Within PBE+D3(BJ), Mg₂GeSnN₄ (space group Pc) (+2% (001) biaxial strain, out-of-plane dimension fixed) is found to have an electron effective mass of 0.18 electron masses.
Sc₃LuO₆ (space group R3) was studied in DFT (PBE), where its electron effective mass equals 1.96 electron masses.
Within DFT-LDA, NaLi2P (space group Fm-3m) is found to have an electron effective mass of 0.30 electron masses.
Within r2SCAN+D4, ScOI (space group P4/nmm) is found to have an electron effective mass of 2.19 electron masses.
Within r2SCAN+rVV10, orthorhombic SnCa₂ is found to have an electron effective mass of 0.30 electron masses.
monoclinic ZrO2 (space group P21/c) (at 12 GPa) was studied in TASK, where its electron effective mass equals 1.55 electron masses.
Within r2SCAN meta-GGA, O3-CoNaO₂ ((0001) plane strained biaxially by +1%) is found to have an electron effective mass of 1.20 electron masses.
Within r2SCAN meta-GGA, LiNbO2 (space group P63/mmc) is found to have an electron effective mass of 1.58 electron masses.
PdK₂C₂ (space group P3̄m1) (+0.5% axial strain in the [0001] direction) was studied in DFT (PBE), where its electron effective mass equals 0.37 electron masses.
Within DFT-LDA, InCu₂ScO₄ (space group C2/m) ((001) plane strained biaxially by -1%) is found to have an electron effective mass of 0.51 electron masses.
BeCdSSe (space group P3m1) was studied in GLLB-SC, where its electron effective mass equals 0.23 electron masses.
ordered Mg₀.₅Zn₀.₅Te (space group P4̄m2) ((001) plane strained biaxially by -0.5%) was studied in WC, where its electron effective mass equals 0.13 electron masses.
Within DFT (PBEsol), CuAu-ordered Ga₀.₅Al₀.₅N (+2.4% (001) biaxial strain, out-of-plane dimension fixed) is found to have an electron effective mass of 0.23 electron masses.
Ga2AlN3 (space group Cm) (+4.5% biaxial strain in the (100) plane) was studied in DFT (PBEsol), where its electron effective mass equals 0.19 electron masses.
Rh₂AlCu₃O₆ (space group C2/m) was studied in DFT-LDA, where its electron effective mass equals 0.87 electron masses.
Al₃YLa₂O₉ (space group Cmmm) ((001) plane strained biaxially by +2.4%) was studied in optB88-vdW, where its electron effective mass equals 0.52 electron masses.
Within r2SCAN meta-GGA, YKSe₂ (space group R3̄m) is found to have an electron effective mass of 0.55 electron masses.
Mg2SiO4 (space group Fd-3m) (at 2.5 GPa) was studied in BLYP, where its electron effective mass equals 0.41 electron masses.
zincblende ZnS was studied in rev-vdW-DF2, where its electron effective mass equals 0.16 electron masses. As measured, ZnS (F-43m) has an electron mass of 0.34 m_e (zincblende, average mass at zone centre).
Within DFT (PBE), TaBiBa₂O₆ (space group R3̄) (+2% (0001) biaxial strain, out-of-plane dimension fixed) is found to have an electron effective mass of 0.51 electron masses.
Within r2SCAN+rVV10, rhombohedral NbKO₃ (space group R3m) is found to have an electron effective mass of 0.71 electron masses.
Al₃PAs₂ (space group P3m1) was studied in DFT (PBEsol), where its electron effective mass equals 0.32 electron masses.
ordered BaTe₀.₂₅Se₀.₇₅ (space group Pm3̄m) was studied in DFT (PBEsol), where its electron effective mass equals 0.38 electron masses.
TaVSe5 (space group Pm) was studied in GLLB-SC, where its electron effective mass equals 1.66 electron masses.